First-principles data

| compound | space group | theory | result |
|---|---|---|---|
| C12H14N2OS | P-1, no. 2 | r²SCAN+rVV10 | quadrupole coupling size (S) 36.7 MHz; highest NQR line (S) 20.3 MHz |
| Zr4InBi2 | I-42d, no. 122 | r2SCAN | quadrupole coupling size (In) 2.90 MHz; highest NQR line (In) 0.483 MHz; field gradient Vzz (Bi) 11.6 ×10²¹ V/m²; field gradient's asymmetry (Bi) 0.50; quadrupole coupling size (Bi) 119 MHz; highest NQR line (Bi) 19.4 MHz |
| RbKCeBr6 | P-31c, no. 163 | r²SCAN+rVV10 | quadrupole coupling size (Br) 66.1 MHz; highest NQR line (Br) 33.4 MHz |
| KEuMnH6 | F-43m, no. 216 | r2SCAN | quadrupole coupling size (Eu) 72.9 MHz; highest NQR line (Eu) 21.9 MHz; field gradient Vzz (Mn) 10.8 ×10²¹ V/m²; field gradient's asymmetry (Mn) 0.07; quadrupole coupling size (Mn) 85.9 MHz; highest NQR line (Mn) 25.7 MHz |
| SrGeO3 | P212121 | r2SCAN | quadrupole coupling size (Ge) 62.5 MHz; highest NQR line (Ge) 9.75 MHz |
| Zr3PdAl3Si2 | P-62m | r2SCAN | quadrupole coupling size (Pd) 28.4 MHz; highest NQR line (Pd) 8.52 MHz; field gradient Vzz (Al) -1.37 ×10²¹ V/m²; field gradient's asymmetry (Al) 0.28; quadrupole coupling size (Al) 4.87 MHz; highest NQR line (Al) 1.44 MHz |
| Zr2TcTl | P4/mmm | r2SCAN | quadrupole coupling size (Tc) 28.8 MHz; highest NQR line (Tc) 4.80 MHz; field gradient Vzz (Tl) -3.92 ×10²¹ V/m²; field gradient's asymmetry (Tl) 0.00 |
| ZrGeSe3S | Cmc2_1, no. 36 | r²SCAN+rVV10 | quadrupole coupling size (Ge) 63.3 MHz; highest NQR line (Ge) 10.5 MHz; field gradient Vzz (S) 19.9 ×10²¹ V/m²; field gradient's asymmetry (S) 0.11; quadrupole coupling size (S) 33.4 MHz; highest NQR line (S) 16.7 MHz |
| Rb3In(OH)6 | R-3c, no. 167 | r2SCAN | quadrupole coupling size (In) 45.0 MHz; highest NQR line (In) 7.50 MHz; field gradient Vzz (O) 13.5 ×10²¹ V/m²; field gradient's asymmetry (O) 0.39; quadrupole coupling size (O) 8.34 MHz; highest NQR line (O) 2.43 MHz |
| Ba3Mg4Au4 | I-43m | r2SCAN | quadrupole coupling size (Mg) 3.40 MHz; highest NQR line (Mg) 1.02 MHz |
| LiBaPuBr6 | P-31c, no. 163 | r²SCAN+U | quadrupole coupling size (Ba) 6.75 MHz; highest NQR line (Ba) 3.39 MHz; field gradient Vzz (Br) 8.39 ×10²¹ V/m²; field gradient's asymmetry (Br) 0.97; quadrupole coupling size (Br) 62.6 MHz; highest NQR line (Br) 35.9 MHz |
| BaSrZnGa | R3m, no. 160 | r²SCAN+rVV10 | quadrupole coupling size (Sr) 13.4 MHz; highest NQR line (Sr) 2.23 MHz; field gradient Vzz (Zn) 8.40 ×10²¹ V/m²; field gradient's asymmetry (Zn) 0.00; quadrupole coupling size (Zn) 24.8 MHz; highest NQR line (Zn) 7.44 MHz |
| CaMnO(BO3) | Pnma | r²SCAN+U | quadrupole coupling size (Mn) 24.0 MHz; highest NQR line (Mn) 6.81 MHz; field gradient Vzz (B) 2.67 ×10²¹ V/m²; field gradient's asymmetry (B) 0.08; quadrupole coupling size (B) 2.62 MHz; highest NQR line (B) 1.31 MHz |
| LaGaF | R-3m | r2SCAN | quadrupole coupling size (Ga) 8.67 MHz; highest NQR line (Ga) 4.33 MHz; field gradient Vzz (F) -0.29 ×10²¹ V/m²; field gradient's asymmetry (F) 0.00 |
| BaCaCuF7 | P2_1/c, no. 14 | r2SCAN | quadrupole coupling size (Ca) 3.19 MHz; highest NQR line (Ca) 0.680 MHz; field gradient Vzz (Cu) -2.90 ×10²¹ V/m²; field gradient's asymmetry (Cu) 0.05; quadrupole coupling size (Cu) 15.4 MHz; highest NQR line (Cu) 7.73 MHz |
| Sc2Pt4ZnSi3 | P-4m2 | r2SCAN | quadrupole coupling size (Zn) 5.46 MHz; highest NQR line (Zn) 1.64 MHz |
| TiV2Pd | Ama2, no. 40 | r2SCAN | quadrupole coupling size (Pd) 16.4 MHz; highest NQR line (Pd) 4.66 MHz |
| shandite-type Ni3In2S2 | - | r2SCAN | quadrupole coupling size (S) 4.78 MHz; highest NQR line (S) 2.39 MHz |
| La3Pd3Bi4 | I-43d, no. 220 | r²SCAN+rVV10 | quadrupole coupling size (Pd) 51.7 MHz; highest NQR line (Pd) 15.5 MHz; field gradient Vzz (Bi) -36.1 ×10²¹ V/m²; field gradient's asymmetry (Bi) 0.00; quadrupole coupling size (Bi) 369 MHz; highest NQR line (Bi) 61.5 MHz |
| TiTaGaC | P-6m2, no. 187 | r2SCAN | quadrupole coupling size (Ta) 759 MHz; highest NQR line (Ta) 163 MHz; field gradient Vzz (C) 0.19 ×10²¹ V/m²; field gradient's asymmetry (C) 0.00 |
| C18H10Cl8CuF4N2S2 | P-1 | r²SCAN+rVV10 | quadrupole coupling size (Cu) 22.4 MHz; highest NQR line (Cu) 11.3 MHz; field gradient Vzz (S) -27.4 ×10²¹ V/m²; field gradient's asymmetry (S) 0.64; quadrupole coupling size (S) 46.0 MHz; highest NQR line (S) 24.5 MHz |
| CrMoO4 | Cmmm, no. 65 | r²SCAN+U | quadrupole coupling size (Mo) 1.73 MHz; highest NQR line (Mo) 0.495 MHz |
| ScZrPd14 | P4/mmm, no. 123 | r2SCAN | quadrupole coupling size (Zr) 5.84 MHz; highest NQR line (Zr) 1.75 MHz |
| LiZrSbS4 | Imma, no. 74 | r2SCAN | quadrupole coupling size (Zr) 15.4 MHz; highest NQR line (Zr) 4.62 MHz; field gradient Vzz (Sb) 3.33 ×10²¹ V/m²; field gradient's asymmetry (Sb) 0.95; quadrupole coupling size (Sb) 43.8 MHz; highest NQR line (Sb) 11.7 MHz |